Computed values

GFN1-xTB (tight binding) gives monoclinic SnPbGe₃Si₃ (space group Pm) (ε_biax = -0.8% in the (001) plane) a lowest optical phonon frequency at Γ (imaginary shown as negative) of -25.98 1/cm.

r²SCAN gives orthorhombic YAlB₄ (space group Pbam) an unscreened intraband plasma energy of 4.09 eV, a lowest principal unscreened plasma frequency of 3.24 eV, a first (lowest) plasmon energy of 18.90 eV, an opaque-surface solar absorptance α_sol of 46 % and a hyperbolic window width of 0.04 eV.

r²SCAN gives monoclinic HgBeS₂ (space group Cm) (remark: signs depend on the cell's orientation) a Pockels coefficient r42 of 9.13 pm/V, a Pockels coefficient r11 of -6.59 pm/V, a Pockels coefficient r62 of 4.48 pm/V, a Pockels coefficient r31 of 3.55 pm/V, a Pockels coefficient r21 of 3.12 pm/V and a Pockels coefficient r51 of -2.84 pm/V.

r²SCAN predicts that the (11-24) surface of Hf2TeSe (space group P-6m2) has a WF of 3.17 eV.

PET-OMat-S (machine-learned potential) gives trigonal NiCu₁₀Al₃ (space group P3m1) a Hill shear modulus of 51.02 GPa, a polycrystalline Young's modulus (Hill) of 135.4 GPa, a second-order elastic constant C11 of 188.0 GPa, a second-order elastic constant C12 of 103.2 GPa, a second-order elastic constant C13 of 88.01 GPa and a second-order elastic constant C33 of 241.1 GPa.

r2SCAN with HSE06 band edges gives interstitial hydrogen in rhombohedral RbZr₂(PO₄)₃ (space group R-3c) (Δμ at the growth limit of lowest defect ΔH_f) a formation energy at the VBM for charge state +1 of -1.91 eV, a formation energy at the VBM for charge state 0 of 3.10 eV and a formation energy at the VBM for charge state -1 of 6.70 eV.

r2SCAN+U predicts that tetragonal Rb₂MnF₅ (space group P4/mmm) has a compression modulus of 25 GPa.

r²SCAN gives LaMnCoC2 (space group I-4m2) a NN Co–C separation of 1.97 angstrom, a NN Mn–C separation of 1.97 angstrom and a NN La–C separation of 2.96 angstrom.

HSE predicts that tetragonal Na₂BaSrSb₂ (space group P-4m2) has a lowest optical phonon frequency at Γ (imaginary shown as negative) of 52.42 1/cm.

BLYP predicts that Mo2InC (space group P-6m2) has an E_f of 0.15 eV per atom.

HSE gives SrBe2P2 (space group I4/mmm) (remark: without LO-TO splitting) a maximum zone-center phonon frequency (no LO-TO splitting) of 597 1/cm.

r²SCAN gives monoclinic LiPrO₂ (space group P2₁/c) (T = 300 K) an upper cut-off frequency enclosing 50% of the integrated spectral thermal conductivity κ(ω) for 100 nm grains of 66 1/cm and an upper cut-off frequency enclosing 90% of the integrated spectral thermal conductivity κ(ω) for 100 nm grains of 332 1/cm.

r2SCAN+SOC gives TiCoCuIn (space group F-43m) a m_orb(Co) for M ∥ [1 −1 1] of 0.057 μB, a m_orb(Ti) for M ∥ [110] of -0.001 μB and a m_orb(Co) for M ∥ [110] of 0.060 μB.

r²SCAN gives Hf3Si2 (space group P4/mbm) (remark: without LO-TO splitting) a maximum zone-center phonon frequency (no LO-TO splitting) of 418 1/cm.

r²SCAN gives Ca2Mg6SnN6 (space group R-3) a crystallographic density D_x of 3.53 g/cm³ and an E_coh of 3.80 eV per atom.

r2SCAN+rVV10 predicts that orthorhombic GeSe(100) on top of monoclinic TiS₃(001) has a work of separation W_sep of 0.352 J/m^2, a d_min (film–substrate) of 3.30 angstrom and a potential step due to the interface dipole of -0.324 eV.

r2SCAN+rVV10 predicts that TiTa2SnSe8 (space group P2/m) has an E_f of -0.88 eV per atom.

r2SCAN+rVV10 gives monoclinic C₆H₁₄Cl₂MnN₂O₄ (space group P2₁) a B/G of 2.26, a longitudinal sound velocity of 3.91 km s⁻¹, a sound velocity v_T (shear mode) of 2.06 km s⁻¹, an average speed of sound of 2.31 km s⁻¹, a T_Debye of 320 K and a minimum lattice thermal conductivity κ_min of 0.97 W/(m K).

r²SCAN predicts that tetragonal BaSrNb₂O₆ (space group P4/mmm) has a density of states at the Fermi energy of 0.25 per eV per atom.

r²SCAN predicts that Ce2PaUN4 (space group P2/m) has a cell volume per atom of 15.7 Å³ per atom.

HSE predicts that tetragonal HgSbF₆ (space group P4₂/mcm) has a calculated bandgap energy of 1.11 eV.

r2SCAN+rVV10 predicts that SrCaSeS (space group R3m) has a pressure derivative of the band gap of -43.2 meV/GPa, a calculated band gap volume deformation potential of 2.33 eV, a calculated hydrostatic deformation potential of the lowest direct gap (dE/d ln V) of 1.65 eV and a K of 54.0 GPa.

r²SCAN gives orthorhombic NbRu₆Al₅ (space group Cmmm) a calculated bandgap energy of 0.00 eV.

HSE predicts that tetragonal Ta₂Co (space group I4/mcm) (remark: without LO-TO splitting) has a maximum zone-center phonon frequency (no LO-TO splitting) of 327 1/cm.